| compound | symmetry | functional | remark | result |
|---|---|---|---|---|
| orthorhombic titanium niobium aluminum boride Ti₂NbAlB₄ | Pmm2 | PBE | - | conventional cell volume 84.72 Å³; number of formula units Z 1 |
| TaAlSn | Imma | HSE06 | - | conventional cell volume 269.9 Å³; number of formula units Z 4 |
| B2 ScPt | Pm-3m | HSE06 | - | conventional cell volume 35.50 Å³; number of atoms in the cell 2 |
| monoclinic Ag16 Al16 Ge1 S8 Se23 | P2 | r2SCANh | - | conventional cell volume 1513 Å³; number of formula units Z 1 |
| trigonal Ga2 Ge2 S5 | P3̄m1 | LDA | - | conventional cell volume 163.8 Å³; number of formula units Z 1 |
| Pt5S2Br6 | Immm | r2SCAN+rVV10 | - | conventional cell volume 615.9 Å³; number of atoms in the cell 26 |
| monoclinic Sb1 Se5 | P2/m | HSE06 | - | conventional cell volume (6 atoms) 150.8 Å³ |
| tetragonal As1 Nb1 Si1 | P4/nmm | HSE03 | - | conventional cell volume 95.79 Å³; number of formula units Z 2; volume per atom 15.96 Å³ |
| TiTaCo4Ni2 | Pmm2 | r2SCAN | doubtful | conventional cell volume 93.45 Å³; number of atoms in the cell 8; volume per atom 11.68 Å³ |
| BeHg2SSe2 | Cmc21 | r2SCAN | - | conventional cell volume 562.3 Å³; number of formula units Z 4; volume per atom 23.43 Å³ |
| tetragonal calcium manganese antimonide CaMnSb₂ | P4/nmm | PBE | - | conventional cell volume 203.8 Å³; number of atoms in the cell 8 |
| LaCoSi3 | Fmm2 | HISS | - | conventional cell volume 325.8 Å³; number of formula units Z 4 |
| paratellurite (tellurium dioxide) | - | SCAN+rVV10 | - | conventional cell volume (12 atoms) 173.3 Å³ |
| tetragonal Nb-W compound Nb₄W | I4/m | HSE12 | - | conventional cell volume (Z = 2) 173.6 Å³; volume per atom 17.36 Å³ |
| rhombohedral Cs-Pd-Ag compound Cs₂PdAg₂ | R3̄m | r2SCAN+rVV10 | - | conventional cell volume (hexagonal axes) 618.8 Å³; number of atoms in the cell 15; volume per atom 41.25 Å³ |
| Co2In2Cu | R3m | PBEsol | - | conventional cell volume (hexagonal axes) 224.6 Å³; number of formula units Z 3; volume per atom 14.98 Å³ |
| LaNiSb | P63/mmc | LDA | - | conventional cell volume (6 atoms) 134.2 Å³ |
| trigonal hafnium titanium nitride Hf₂TiN₃ | P3̄m1 | PET-OMAD-S (machine-learned potential) | - | conventional cell volume 64.25 Å³; number of formula units Z 1; volume per atom 10.71 Å³ |
| tetragonal Ag1 Cu1 Hg1 Pb1 Te4 | I4̄ | PET-OMat-S (machine-learned potential) | - | conventional cell volume (16 atoms) 541.6 Å³ |
| RhZn7 | Fm-3m | r2SCAN | - | conventional cell volume (32 atoms) 438.4 Å³; volume per atom 13.70 Å³ |
| tetragonal Ta-Ti-Ru compound TaTi₂Ru | P4/mmm | TM | - | conventional cell volume 63.33 Å³; number of atoms in the cell 4 |
| rhombohedral lithium bismuth niobium sulfide Li₂BiNbS₆ | R3̄ | SevenNet-l3i5 (machine-learned potential) | - | conventional cell volume (hexagonal axes) 641.8 Å³; number of atoms in the cell 30 |
| hexagonal La-Mg-Pt-Cu compound La₃Mg₃Pt₂Cu | P6̄2m | r2SCAN | - | conventional cell volume (Z = 1) 212.6 Å³ |
| orthorhombic Ge1 Li2 Se4 Zn1 | Pmn2₁ | HSE06 | - | conventional cell volume (16 atoms) 374.0 Å³; volume per atom 23.37 Å³ |